DFT results

Crystal  Space group  Theory  Remark  B/G  Longitudinal speed of sound [km/s]  Transverse acoustic velocity [km/s]  Average sound velocity [km/s]  Debye temperature TD [K]  Minimum lattice contribution to the thermal conductivity [W m⁻¹ K⁻¹]
zirconium molybdate (ZrMo2O8)  #163  r2SCAN+rVV10  -  1.92  3.81  2.11  2.35  282  0.73
Mg2NiSn  #194  DFT (r2SCAN)  metallic, and in good metals electrons carry most of the heat  1.79  5.08  2.88  3.20  363  0.87
NbAsTe  Immm  DFT (r2SCAN)  metallic, and in good metals electrons carry most of the heat  1.68  4.73  2.72  3.03  325  0.74
Y2ZnPtO6  #14  DFT (r2SCAN)  -  2.92  5.94  2.88  3.24  426  1.3
HfZrSbAs  P63mc  DFT (r2SCAN)  metallic, and in good metals electrons carry most of the heat  1.82  4.80  2.70  3.01  320  0.72
ScW3B4  #25  DFT (r2SCAN)  metallic, and in good metals electrons carry most of the heat  1.33  6.70  4.10  4.53  610  1.7
Nb6VFe  #139  DFT (r2SCAN)  metallic, and in good metals electrons carry most of the heat  3.48  5.23  2.39  2.69  314  0.85
Ca3YPt8  #160  DFT (r2SCAN)  metallic, and in good metals electrons carry most of the heat  2.36  4.29  2.23  2.50  281  0.69